With r²SCAN+rVV10 with HSE06 band edges, we obtain for the Ag vacancy in tetragonal CuAg$_{2}$AsSe$_{4}$ [I$\bar{4}$] (under growth conditions most conducive to the defect, on the 2a site at (0, 0, 0)) a defect formation energy of the 0 charge state for E$_{F}$ at the valence band edge of 0.21 eV and a defect formation energy of the -1 charge state for E$_{F}$ at the valence band edge of 0.30 eV.
With DFT-r2SCAN, we obtain for rhombohedral MgGaInO$_{4}$ [R3m] an average volume per atom of 11.6 Å^3/atom.
Calculations on the (11-26) surface of Ta6WFe6 [R-3m] with DFT-r2SCAN yield a surface energy γ of 3.02 J/m².
With r²SCAN+U shifted to the HSE06 gap, we obtain for monoclinic GaCoTeO$_{6}$ [C2/c] a computed onset–gap separation (E$_{onset}$ − E$_{gap}$) of 0.08 eV, a lowest photon energy with direct absorption coefficient α$_{dir}$ ≥ 10 μm⁻¹ of 2.50 eV, an optical absorption coefficient for vertical transitions at a wavelength of 589 nm of 0.00 per μm and an ideal solar cell efficiency η (thickness L = 0.5 μm, direct absorption) of 14.1 %.
With DFT-r2SCAN, we obtain for hexagonal Y$_{3}$Ca [P$\bar{6}$m2] (remark: doubtful) an electron-phonon resistivity at 300 K of 227.5 uOhm cm.
Calculations on hexagonal NiTi$_{3}$Zr$_{3}$As$_{2}$ [P$\bar{6}$2m] with DFT-r2SCAN yield a resistivity × MFP, worst axis of 38.2 ×10⁻¹⁶ Ω m².
With r²SCAN+rVV10, we obtain for monoclinic Au$_{2}$RhBa$_{8}$ [C2/m] a mean Bader basin volume V$_{Bader}$ of Ba of 50.8 Å^3, a mean Bader basin volume V$_{Bader}$ of Rh of 41.9 Å^3 and a mean Bader basin volume V$_{Bader}$ of Au of 46.9 Å^3.
With r²SCAN+rVV10, we obtain for tetragonal MnPd (110) covered by α-W (110) a work of separation W$_{sep}$ of 4.17 J/m², a smallest cross-interface atomic separation of 2.59 Å and a Φ(W) − Φ(MnPd) of 0.736 eV.
With DFT-r2SCAN, we obtain for the (33-1) surface of Mg2CdO3 [Cc] (ending in O over Mg2CdO, from the bulk band edges) a surface ionisation energy of 5.97 eV.
Calculations on trigonal strontium astatide (SrAt$_{2}$) [P$\bar{3}$m1] with r²SCAN+rVV10 shifted to the HSE06 gap yield a lowest photon energy with direct absorption coefficient α$_{dir}$ ≥ 1 μm⁻¹ of 3.90 eV, a computed onset–gap separation (E$_{onset}$ − E$_{gap}$) of 0.18 eV, a lowest photon energy with direct absorption coefficient α$_{dir}$ ≥ 10 μm⁻¹ of 4.77 eV, an optical absorption coefficient for vertical transitions at a wavelength of 589 nm of 0.00 per μm and an ideal solar cell efficiency η (thickness L = 0.5 μm, direct absorption) of 0.2 %.
With DFT-r2SCAN, we obtain for cubic GaAgCuMg [F$\bar{4}$3m] a CIELAB lightness of 82, an a* coordinate in CIELAB color space of -4, a b* of -5 and a C* value in CIELAB color space of 6.
With r²SCAN+rVV10, we obtain for the (010) surface of orthorhombic GaBi$_{3}$S$_{6}$ [Cmc2$_{1}$] (top layer 2 S, then S, from the bulk band edges) a surface electron affinity (EA) of 4.83 eV.
Calculations on In on Zn's site in ZnRhF5 [C2/c] with DD-RSH-CAM (remark: further charges may be stable) yield a trap level E$_{t}$ − E$_{v}$ (+1/0) of 4.48 eV and a trap depth E$_{c}$ − E$_{t}$ (+1/0) of 2.16 eV.
With DFT-r2SCAN, we obtain for Rb3GaO3 [C2/m] (at 300 K) a cubic-to-harmonic force ratio in percent at classical thermal displacements of 21, a percent 4-phonon contribution to τ⁻¹ of heat-carrying phonons of 17 and a coherence contribution to lattice thermal conductivity in percent of 25.
Calculations on orthorhombic In$_{2}$FeTeO$_{8}$ [Cmmm] (600 K) with r²SCAN+U yield a cubic-to-harmonic force ratio in percent at classical thermal displacements of 22, a percent 4-phonon contribution to τ⁻¹ of heat-carrying phonons of 14 and a coherence contribution to lattice thermal conductivity in percent of 12.
With r²SCAN+rVV10, we obtain for a-Si$_{0.54}$La$_{0.4}$B$_{0.06}$O$_{0.98}$N$_{0.53}$ (remark: a learned potential made the glass) a harmonic lattice specific heat C$_{V}$ at 100 K of 0.184 kJ/(kg K), a harmonic lattice specific heat C$_{V}$ at 150 K of 0.270 kJ/(kg K), a harmonic lattice specific heat C$_{V}$ at 200 K of 0.340 kJ/(kg K), a harmonic lattice specific heat C$_{V}$ at 250 K of 0.397 kJ/(kg K), a harmonic lattice specific heat C$_{V}$ at 300 K of 0.442 kJ/(kg K) and a harmonic lattice specific heat C$_{V}$ at 400 K of 0.509 kJ/(kg K).
With r²SCAN+rVV10, we obtain for triclinic WIr$_{2}$Te$_{6}$ [P$\bar{1}$] a computed min. direct gap of 0.32 eV.
With DFT-PBEsol, we obtain for a (11$\bar{2}$0) slab of AuBa$_{3}$ (approx. thickness 14 Å, Cu instead of the outermost Au) a mean NN distance of 3.443 Å, a height difference Δz between the highest and lowest atoms of 11.51 Å and a nearest-neighbour separation between a substitutional atom and the host film of 3.112 Å.
Calculations on orthorhombic NiCrW [Imma] (-2% isotropic strain within the (010) plane) with DFT-PBEsol yield a density of states within about 0.2 eV of the Fermi energy of 1.090 states/eV per atom, an E(ε) − E(0) of 14.59 meV atom⁻¹ and an average in-plane normal stress (+ tensile, − compressive) of -9.707 GPa.
Calculations on GaSbTe3 [C2/m] (no spin) with r²SCAN+rVV10 yield a formation energy from the elements of -0.17 eV atom⁻¹.
With r²SCAN+rVV10, we obtain for GaTeSe2 [P1] an average volume per atom of 29.9 Å^3/atom.
With DFT-r2SCAN, we obtain for hexagonal titanium monosulfide (TiS) [P6$_{3}$/mmc] (600 K) (remark: metallic, and in good metals electrons carry most of the heat; by r2SCAN, their part is 14 W/(m K) at 300 K; the lattice part leaves out scattering by electrons, so may be too high) a single-grain lattice thermal conductivity κ$_{l}$ (a axis, 100 nm grain) of 6.7 W/(m K), a lattice thermal conductivity κ$_{L}$ of an individual 100 nm crystallite along the b axis of 6.7 W/(m K) and a single-grain lattice thermal conductivity κ$_{l}$ (c axis, 100 nm grain) of 12 W/(m K).
Calculations on CeMg [P4/mmm] with DFT-r2SCAN yield an intensity reflection coefficient at 450 nm of 54 %, an intensity reflection coefficient at 550 nm of 57 %, an intensity reflection coefficient at 633 nm of 55 % and an intensity reflection coefficient at 650 nm of 56 %.
With DFT-HSE06, we obtain for UBr2Cl [Cmcm] a computed band-gap energy of 1.82 eV.